DFT-r2SCAN gives the Ca-Au-Zn compound Ca₄AuZn₃ (space group Pmm2, No. 25) a g(EF) of 0.68 per eV per atom.
DFT-r2SCAN predicts that the Nb-V-Mn compound NbVMn₂ (space group P4/mmm, No. 123) has a g(EF) of 0.76 per eV per atom.
DFT-r2SCAN gives the Ca-Tl-Pb compound Ca₃Tl₂Pb (space group Cmmm, No. 65) a g(EF) of 0.43 per eV per atom.
DFT-r2SCAN predicts that the cobalt rhodium arsenide CoRhAs (space group Pnma, No. 62) has a g(EF) of 0.52 per eV per atom.
DFT-r2SCAN gives Y2ScGa9 (space group P4/mmm) a g(EF) of 0.42 per eV per atom.
DFT-r2SCAN predicts that the Zn-Ga-Sn compound Zn₂Ga₆Sn (space group P4/mmm, No. 123) has a g(EF) of 0.32 per eV per atom.
DFT-r2SCAN predicts that the La-Rh-Ir compound La₈Rh₅Ir (space group I-4, No. 82) has a g(EF) of 0.71 per eV per atom.
DFT-r2SCAN predicts that the Y-Hf-Cu-Sn compound YHfCu₂Sn₂ (space group P-3m1, No. 164) has a g(EF) of 0.32 per eV per atom.
DFT-r2SCAN predicts that the Mg-Ti compound Mg₁₅Ti (space group P-6m2, No. 187) has a g(EF) of 0.46 per eV per atom.
DFT-r2SCAN predicts that the Mg-Zn compound Mg₄Zn₃ (space group P6/mmm, No. 191) has a g(EF) of 0.32 per eV per atom.
DFT-r2SCAN predicts that the holmium nickel germanide HoNi₂Ge₂ (space group I4/mmm, No. 139) has a g(EF) of 0.60 per eV per atom.
DFT-r2SCAN predicts that the Zr-Hg compound ZrHg₃ (space group Pm-3m, No. 221) has a g(EF) of 0.81 per eV per atom.
DFT-r2SCAN gives Mn3GeN (space group I4/mcm) a g(EF) of 0.39 per eV per atom.
DFT-r2SCAN gives the Mo-Pd-Au compound MoPd₄Au (space group Pmmm, No. 47) a g(EF) of 0.58 per eV per atom.
DFT-r2SCAN predicts that the Cr-Mn-Fe compound Cr₂MnFe (space group Pmmm, No. 47) has a g(EF) of 0.63 per eV per atom.
DFT-r2SCAN predicts that TiFeCuGa (space group F-43m) has a g(EF) of 0.57 per eV per atom.